r²SCAN run on Y6RuSn2 (P-62m) finished: local magnetic moment on Ru = -0.17 μB, local magnetic moment on Sn = -0.05 μB
r²SCAN run on Sc5NS4 (I4/m) finished: incompressibility = 106 GPa